r2SCAN predicts that Rh2GaSi (P4/mmm) (remark: metallic, and in good metals electrons carry most of the heat) has a bulk-to-shear modulus ratio of 4.58, a compressional wave velocity of 5.33 km/s, a transverse sound velocity of 2.19 km/s, an average sound velocity of 2.48 km/s, a θD of 312 K and a κL,min of 0.96 W/mK. r²SCAN+rVV10 predicts that melt-quenched amorphous Si0.5N0.35H0.15 (ρ = 2.273 g/cm³) (remark: a learned potential made the glass) has a Cahill-Pohl minimum thermal conductivity at 300 K of 1.3 W/mK, a high-T Cahill-Watson-Pohl minimum thermal conductivity of 1.6 W/mK, a longitudinal sound velocity of 7.78 km/s and a shear-wave velocity VS of 4.68 km/s. r2SCAN gives Zn2GeSiAs4 (I-4) an energy above the convex hull of 0.0 meV per atom, a cohesive energy of 3.13 eV atom⁻¹ and a density of 5.01 g cm⁻³. r²SCAN+U+rVV10 shifted to the HSE06 gap gives potassium lead titanium bromide (KPb2TiBr8) (P-1) a n(0) of 2.09, an ε_inf of 4.38, a real part of the complex refractive index at 589 nm of 2.19, a long-wavelength refractive-index anisotropy of 0.067, a 589 nm birefringence of 0.088 and a direct absorption edge (α = 1 μm⁻¹) of 2.73 eV. SCAN predicts that Cs2Na2SeTe (P4mm) has a computed minimum direct energy gap of 2.613 eV. HSE06 gives neodymium phosphide (NdP5) (P2_1/m) (remark: 4f levels left out) a computed direct gap Eg^dir of 1.43 eV. r2SCAN predicts that Sc3Mg2Zr3 intermetallic (Immm) has an average QTAIM charge of Sc of 1.05 e, an average QTAIM charge of Mg of 0.38 e and an average QTAIM charge of Zr of -1.31 e. r2SCAN gives Ni2RhSn intermetallic (C2/m) a magnitude of the Rh spin magnetic moment with spin-orbit coupling of 0.28 μB and a total spin moment M_spin with spin–orbit coupling (SOC) of 0.90 μB per formula unit. r²SCAN+rVV10 gives 2H-niobium(IV) sulfide (P6_3/mmc) an energy barrier for interlayer sliding of 2.29 meV/Å^2. r2SCAN predicts that Sr2MgGe2O7 (P-421m) has a size of the Mg NMR quadrupolar coupling CQ of 3.83 MHz, a highest Mg NQR frequency of 1.15 MHz, an EFG tensor eigenvalue Vzz for Ge of 9.51 ×10²¹ V/m², an asymmetry parameter of the electric field gradient at Ge of 0.68, a size of the Ge NMR quadrupolar coupling CQ of 45.1 MHz and a highest Ge NQR frequency of 7.23 MHz. r²SCAN+rVV10 gives orthorhombic calcium stannate (010) on a t-HfO2(001) substrate a work of interfacial separation of 1.81 J m⁻², a shortest nearest-neighbor distance across the interface of 1.99 Å and an interfacial dipole energy of -1.02 eV. rev-vdW-DF2 predicts that HfZr2SSe5 (P3m1) has an average volume per atom of 24.6 Å3/atom.